DFT results

* WFeMg2O6 in P1: r2SCAN+U magnetic moment per formula unit 4.0 μB
* InTcFe2 in P4/nmm: DFT (r2SCAN) (remark: the magnetic order is undecided) magnetic moment per formula unit 4.70 μB
* GaMn3Ti2 in C2/m: DFT (r2SCAN) magnetic moment per formula unit 0.00 μB
* V2CsSb2 in C2/m: r2SCAN+rVV10 (remark: the magnetic order is undecided) magnetic moment per formula unit 1.22 μB
* CoRuSi2 in P21: DFT (PBEsol) (remark: other calculations of this phase find no net moment) magnetic moment per formula unit 0.75 μB
* La7B in R-3m: DFT (r2SCAN) magnetic moment per formula unit 0.00 μB
* Li3Cr2TcO6 in C2/m: r2SCAN+rVV10 magnetic moment per formula unit 0.00 μB
* Mg3SiSe in R-3m: r2SCAN+rVV10 magnetic moment per formula unit 0.00 μB